Computed values

| compound | theory | result |
|---|---|---|
| pyrochlore-type La₂Zr₂O₇(110)/cubic FeSi(110) stack | r2SCAN+rVV10 | interfacial work of separation 1.05 J/m^2; minimum interfacial distance 1.65 Å; interface dipole -2.10 eV |
| Fm-3m Co2FeAl(111) on P63/mmc Mg(0001) | r2SCAN+rVV10 | interfacial work of separation 2.67 J/m^2; minimum interfacial distance 2.48 Å; work function of Co₂FeAl minus that of Mg 0.319 eV |
| hexagonal Mg(0001)/hexagonal Tc(0001) stack | r2SCAN+rVV10 | interfacial work of separation 2.70 J/m^2; minimum interfacial distance 2.69 Å; work function of Mg minus that of Tc -0.880 eV |
| cubic In₂O₃(110)/ferroelectric orthorhombic HfO₂(110) stack | r2SCAN+rVV10 | interfacial work of separation 3.12 J/m^2; minimum interfacial distance 2.06 Å; interface dipole -0.22 eV |